First-principles data

According to DFT (r2SCAN), Sr3Au2O4 [P21/c] has a conventional cell volume of 659.9 Å³, a number of formula units Z of 4 and a volume per atom of 18.33 Å³.
According to DFT (PBEsol), D0c AlPt3 has a conventional cell volume (Z = 4) of 232.7 Å³.
According to PET-OMat-S (machine-learned potential), Cu5W [C2/m, no. 12] has a conventional cell volume of 152.4 Å³ and a number of formula units Z of 2.
According to PBE+U, F6GdRbZn [P2_1/m, no. 11] has a conventional cell volume of 295.7 Å³ and a number of formula units Z of 2.
At the DFT (r2SCAN) level, BiIn32O72Sc15 [P3, no. 143] shows a conventional cell volume of 1500 Å³, a number of formula units Z of 1 and a volume per atom of 12.50 Å³.
According to MACE-MPA-0 (machine-learned potential), CaAl2O4 [Cmcm] has a conventional cell volume of 274.5 Å³ and a number of atoms in the cell of 28.
According to r2SCAN+rVV10, Hf4S5 [Pm, no. 6] has a conventional cell volume of 331.0 Å³ and a number of formula units Z of 2.
At the LDA+SOC level, CdIrPbRh [F-43m, no. 216] shows a conventional cell volume of 265.9 Å³ and a number of atoms in the cell of 16.